Simulation summary

We ran HSE06, as a correction to r²SCAN+rVV10 on TlGaO₂(OH)₂(100) (space group P2₁/m) and found that its surface ionisation energy by HSE06 is 8.10 eV and its surface electron affinity by HSE06 at the most stable face is 5.42 eV.

We ran HSE06, as a correction to r²SCAN+rVV10 on stannite-type Cu₂CdSnTe₄(102) (against: Si) and found that its surface ionisation energy by HSE06 is 5.18 eV and its surface electron affinity by HSE06 is 4.49 eV.

When CsYZnTe₃(010) (space group Cmcm) is calculated with HSE06, as a correction to r²SCAN+rVV10, the surface ionisation energy by HSE06 is 2.91 eV and the surface electron affinity by HSE06 at the most stable face is 0.93 eV.

We ran HSE06, as a correction to r²SCAN+rVV10 on CuHg₂AlTe₄(010) (space group Pmn2₁) and found that its surface ionisation energy by HSE06 is 5.22 eV and its surface electron affinity by HSE06 is 4.20 eV.

When LiBeBO₃(001) (space group P1̄) is calculated with HSE06, as a correction to r²SCAN+rVV10, the surface ionisation energy by HSE06 is 7.68 eV and the surface electron affinity by HSE06 at the most stable face is -0.54 eV.

We ran HSE06, as a correction to r²SCAN+rVV10 on GaAlSb₂(100) (space group P4̄m2) and found that its surface ionisation energy by HSE06 is 4.97 eV and its surface electron affinity by HSE06 at the most stable face is 3.80 eV.